First-principles data

Calculations on trigonal Mg$_{2}$In$_{2}$Se$_{4}$S [P$\bar{3}$m1, #164] with HSE06 yield a calculated least direct gap of 1.67 eV and a calculated band gap with spin-orbit coupling of 1.54 eV.
Calculations on Au3InO6 [R-3m] with HSE06 yield a calculated least direct gap of 3.40 eV.
With HSE06, we obtain for Ca2LaMoO6 [P21/c] a calculated least direct gap of 1.63 eV.
With HSE06, we obtain for rhombohedral LiMoAsS [R3m, #160] a calculated least direct gap of 1.90 eV.
With r2SCAN+U, we obtain for tetragonal Sr$_{2}$BiNiO$_{6}$ [I4/m, #87] a calculated least direct gap of 0.82 eV and a calculated band gap with spin-orbit coupling of 0.16 eV.
Calculations on monoclinic Ge$_{2}$BrF$_{4}$ [C2, #5] with r2SCAN+rVV10 yield a calculated least direct gap of 3.80 eV.
With HSE06, we obtain for Li3 Lu1 P2 [#164] a calculated least direct gap of 2.01 eV and a calculated band gap with spin-orbit coupling of 0.80 eV.
Calculations on GaSiO3 [I41/a] with HSE06 yield a calculated least direct gap of 4.44 eV and a calculated band gap with spin-orbit coupling of 4.42 eV.
With HSE06, we obtain for NaBiSnB12C7N12H16 [P1] a calculated least direct gap of 0.93 eV.
Calculations on orthorhombic LiLaCd$_{2}$O$_{4}$ [Cmcm, #63] with HSE06 yield a calculated least direct gap of 3.10 eV and a calculated band gap with spin-orbit coupling of 3.08 eV.
Calculations on Ba2EuO3Br [P4/nmm] with HSE06 yield a calculated least direct gap of 3.74 eV.
With HSE06, we obtain for triclinic YbAg$_{3}$Cl$_{6}$ [P$\bar{1}$, #2] a calculated least direct gap of 2.21 eV.
Calculations on KLiUTe3 [Cmcm] with r2SCAN+rVV10 yield a calculated least direct gap of 0.67 eV and a calculated band gap with spin-orbit coupling of 0.50 eV.
With HSE06, we obtain for monoclinic Tl$_{3}$U$_{2}$NpSe$_{6}$ [C2/m, #12] a calculated least direct gap of 1.14 eV.
Calculations on K2IrCl5·H2O [Pnma] with HSE06 yield a calculated least direct gap of 3.42 eV, a calculated band gap with spin-orbit coupling of 3.24 eV and a calculated least direct gap with spin-orbit coupling of 3.24 eV.
Calculations on monoclinic Tl$_{3}$YbCl$_{6}$ [P2$_{1}$/c, #14] with r2SCAN+rVV10 yield a calculated least direct gap of 0.29 eV and a calculated band gap with spin-orbit coupling of 0.26 eV.
Calculations on scheelite GdVO$_{4}$ with HSE06 yield a calculated least direct gap of 4.48 eV.
With HSE06, we obtain for orthorhombic Ga$_{3}$Al$_{2}$P$_{3}$S$_{3}$ [Pmm2, #25] a calculated least direct gap of 2.74 eV and a calculated band gap with spin-orbit coupling of 2.67 eV.
Calculations on triclinic CsGaSn$_{2}$F$_{8}$ [P$\bar{1}$, #2] with HSE06 yield a calculated least direct gap of 4.29 eV, a calculated band gap with spin-orbit coupling of 4.01 eV and a calculated least direct gap with spin-orbit coupling of 4.28 eV.
Calculations on monoclinic Sb$_{2}$AsS$_{2}$ [C2/m, #12] with HSE06 yield a calculated least direct gap of 0.84 eV, a calculated band gap with spin-orbit coupling of 0.59 eV and a calculated least direct gap with spin-orbit coupling of 0.73 eV.
Calculations on Na2AcIrH8 [P-3m1] with HSE06 yield a calculated least direct gap of 3.72 eV, a calculated band gap with spin-orbit coupling of 3.30 eV and a calculated least direct gap with spin-orbit coupling of 3.64 eV.
Calculations on triclinic Na$_{3}$P$_{3}$O$_{9}$·6H$_{2}$O [P$\bar{1}$, #2] with r2SCAN+rVV10 yield a calculated least direct gap of 5.73 eV.
With HSE06, we obtain for orthorhombic BiCr$_{2}$GeO$_{8}$ [Cmmm, #65] a calculated least direct gap of 0.38 eV.
Calculations on rhombohedral Sr$_{3}$AcRhO$_{6}$ [R$\bar{3}$c, #167] with HSE06 yield a calculated least direct gap of 3.67 eV, a calculated band gap with spin-orbit coupling of 3.62 eV and a calculated least direct gap with spin-orbit coupling of 3.67 eV.